DFT results

Within r2SCAN+rVV10, trigonal MoB2S4 (P3m1, No. 156) is found to have a density ρ of 3.74 g/cm³, an energy above the lowest-energy combination of other phases of 14 meV atom⁻¹ and an E_coh of 5.11 eV/atom.
ThBeSi (P63/mmc) was studied in r²SCAN, where its density ρ equals 7.81 g/cm³, its energy above the lowest-energy combination of other phases equals -123 meV atom⁻¹, its E_coh equals 5.49 eV/atom and its total DOS at the Fermi energy equals 0.19 per eV per atom.
cubic Ti3AlN (Pm-3m, No. 221) was studied in r²SCAN, where its density ρ equals 4.41 g/cm³, its energy above the lowest-energy combination of other phases equals 54 meV atom⁻¹, its E_coh equals 5.51 eV/atom and its total DOS at the Fermi energy equals 0.78 per eV per atom.
orthorhombic Zr3NbN2 (Amm2, No. 38) was studied in GGA-PBEsol, where its density ρ equals 7.25 g/cm³, its energy above the lowest-energy combination of other phases equals 67 meV atom⁻¹ and its total DOS at the Fermi energy equals 0.40 per eV per atom.
monoclinic Cu16In7RhO32 (C2, No. 5) was studied in r2SCAN+U, where its density ρ equals 7.01 g/cm³ and its energy above the lowest-energy combination of other phases equals 58 meV atom⁻¹.
Within r²SCAN, amorphous Co62P25B13 (remark: a learned potential made the glass) is found to have a density ρ of 7.32 g/cm³.
Within r²SCAN, monoclinic Sr3CaTi4O12 (C2, No. 5) is found to have a density ρ of 4.85 g/cm³, an energy above the lowest-energy combination of other phases of 11 meV atom⁻¹ and an E_coh of 6.45 eV/atom.
Within r²SCAN, tetragonal HfCu4Si2 (P4_2/mnm, No. 136) is found to have a density ρ of 8.74 g/cm³, an energy above the lowest-energy combination of other phases of -14 meV atom⁻¹, an E_coh of 4.80 eV/atom and a total DOS at the Fermi energy of 0.32 per eV per atom.
Within r2SCAN+rVV10, glassy In20Ge14Se50S16 (remark: a learned potential made the glass) is found to have a density ρ of 4.55 g/cm³.
Within r2SCAN+rVV10, monoclinic Ga3SnTe4 (C2/m, No. 12) is found to have a density ρ of 5.41 g/cm³, an energy above the lowest-energy combination of other phases of 33 meV atom⁻¹ and an E_coh of 3.17 eV/atom.
orthorhombic GeSb2Te4 (Cmmm, No. 65) (NM calculation) was studied in r2SCAN+rVV10, where its density ρ equals 6.16 g/cm³, its E_coh equals 2.82 eV/atom and its total DOS at the Fermi energy equals 0.405 per eV per atom. As measured, GeSb2Te4 (stable, layered, R-3m) has a density of 6.467 g/cm³ (calculated from lattice parameters).
Ag4HfTe4 (Pbam) was studied in r²SCAN, where its density ρ equals 7.56 g/cm³, its energy above the lowest-energy combination of other phases equals 80 meV atom⁻¹ and its E_coh equals 3.31 eV/atom.
Within r²SCAN, tetragonal InPS4 (I-4, No. 82) is found to have a density ρ of 3.04 g/cm³, an energy above the lowest-energy combination of other phases of -7 meV atom⁻¹ and an E_coh of 3.43 eV/atom. In experiments on it, the density is 3.16 g/cm³ (tetragonal).
monoclinic SrSb2 (P2_1/m, No. 11) was studied in r2SCAN+rVV10, where its density ρ equals 5.76 g/cm³, its energy above the lowest-energy combination of other phases equals -9 meV atom⁻¹, its E_coh equals 3.33 eV/atom and its total DOS at the Fermi energy equals 0.03 per eV per atom.
glassy Ge25Se45Te30 was studied in r2SCAN+rVV10 (remark: a learned potential made the glass), where its density ρ equals 4.644 g/cm³, its E equals 16.204 GPa, its average coordination number equals 2.510, its mean bond length equals 2.485 Å and its energy of formation equals -0.095 eV/atom.
Within r²SCAN, Cs2CdZnSc2Se3S3 (Amm2) is found to have a density ρ of 4.34 g/cm³, an energy above the lowest-energy combination of other phases of 55 meV atom⁻¹ and an E_coh of 3.92 eV/atom.